Calculations on monoclinic Mn3O2F4 (C2/m) with r2SCAN+U shifted to the HSE06 gap yield a calculated onset above band gap of 0.03 eV, an onset of direct absorption at 10 per μm of 2.54 eV, a direct absorption at 589 nm of 0.00 per μm and an efficiency of an ideal solar cell 0.5 μm thick by direct absorption of 17.6 %.

With r2SCAN+DMFT at 600 K with a fixed double counting, we obtain for rhombohedral HfTiC2 (R-3m) a magnetic ions' share of the states at the poorer edge of the gap by DMFT, taken as 0 if there is no gap or a wide band sets it of 0.00 %.

With r2SCAN meta-GGA, we obtain for Ag2AuPS4 (Fmm2) a mean Bader charge (Ag) of 0.48 e, a mean Bader charge (Au) of 0.19 e, a mean Bader charge (P) of 1.51 e and a mean Bader charge (S) of -0.67 e.

Calculations on the point defect Sb_In in c-In2O3 (Wyckoff position 8a at (0, 0, 0), chemical potentials most favourable to the defect) with r2SCAN with HSE06 band edges (remark: further charges may be stable) yield a formation energy with Fermi level in mid gap of -2.53 eV.

Calculations on tetragonal AgIn2AsTe2 (I-4m2) with r2SCAN+rVV10 yield a mean phonon frequency of 116 cm-1, a Debye temperature of the mean phonon frequency of 223 K, a widest phonon gap of 16 cm-1, a zero point energy of 21.6 meV/atom and an isochoric specific heat at 298 K of 0.217 J/(g K).

Calculations on tetragonal MgCdSi2P4 (I-4) with GW (G0W0@r2SCAN) yield a calculated band gap of 2.3 eV.

With r2SCAN meta-GGA, we obtain for triclinic Cu9(PO4)8 (P-1) a density of 3.80 g/cm³.

Calculations on Fm-3m CaF2(110) on F-43m ZnTe(110) with r2SCAN+rVV10 yield a work of separation of 0.284 J/m², a shortest distance across of 1.98 Å and an interface dipole of -1.01 eV.

With r2SCAN+U, we obtain for rhombohedral CuBO3 (R-3c) a largest altermagnetic splitting of 0.30 eV, a mean altermagnetic splitting of 0.047 eV and a lead of the best altermagnetic order over the best other of 59.2 meV per magnetic atom.

Calculations on tetragonal Cs5Te3 (I4/m) with r2SCAN meta-GGA yield a shear modulus of 6 GPa and a Young's modulus of 16 GPa.

Calculations on Ta6GaSb (Pm-3) with r2SCAN meta-GGA yield an electrons per atom (filled shells, Sb 5s) of 1.4, a band centre from the Fermi level (filled shells, Sb 5s) of -11.03 eV, an electrons per atom (filled shells, Sb 5p) of 3.4 and a band centre from the Fermi level (filled shells, Sb 5p) of -4.64 eV.

With r2SCAN meta-GGA, we obtain for orthorhombic Ti3Pd5 (Cmmm) a volume of 15 Å³ per atom.

With HSEsol+SOC, we obtain for monoclinic Sc6Sn2SiTe3 (C2/m) (external pressure of 1.5 GPa) a volume of 24 Å³ per atom.

Calculations on ZrSi2 (Cmcm) with r2SCAN meta-GGA yield a shear modulus of 101 GPa and a Young's modulus of 241 GPa. As measured, it has a Young's modulus of 234.8 GPa (ceramic, 293 K, hot pressed, grain size 20-30 um).

Calculations on orthorhombic Mg2SnO4 (Pbam) with r2SCAN meta-GGA yield an electron density of states mass of 0.33 m_e, an effective density of conduction states at 300 K of 4.8e+18 per cm³, a distance to the next conduction band of 1.91 eV, a hole mass of 1.9 m_e, a hole density of states mass of 2.5 m_e and an effective density of valence states at 300 K of 9.8e+19 per cm³.

With r2SCAN+SOC, we obtain for HfWS2Se2 (P-3m1) a density of states within about 0.2 eV of the Fermi level of 0.278 states/eV per atom.